First-principles data

## AlRu2W (Fm-3m), (110) facet, 6.4 Å thick film
BLYP results
vacuum work function: 4.14 eV

## Hf5Mo2 (I4/mmm)
OFR2 results
remark: doubtful: it includes the strain energy of another functional's geometry
heat of formation: 0.01 eV per atom

## K2Rb3CsF6 (C2/m)
DFT-r2SCAN results
convex hull distance ΔE_hull: 15 meV atom⁻¹
cohesive energy: 3.70 eV per atom
density ρ: 3.66 g cm⁻³

## ZrCu2CaO4 (Pbcm)
DFT-r2SCAN results
heat of formation: -2.40 eV per atom

## Rb2LiSbCl6 (Fm-3m)
r²SCAN+rVV10 results
C11: 46.2 GPa
C12: 16.4 GPa
C44: 13.2 GPa

## Ba2YMoO6 (C2/m)
r²SCAN+U and HSE06 results
high-frequency dielectric constant: 4.56
ε0 − ε∞: 30.7
RI: 2.13
n_max − n_min: 0.019
reflectance in the transparent region below the gap: 0.131
electronic polarizability: 19.3 Å³ per formula unit

## Sr2Ag3In (Cm), at 3 GPa
DFT-r2SCAN results
near-Fermi-level density of states (DOS, window half-width ≈ 0.2 eV): 0.554 states/eV per atom

## CuAlTe2(110) (I-42d) deposited on CuGaTe2(110) (I-42d), coincidence cell 3
DFT-HSE06 results
remark: this method missed its lab check
valence band lineup (CuAlTe2 measured from CuGaTe2): -0.25 eV
conduction band lineup (CuAlTe2 measured from CuGaTe2): 0.65 eV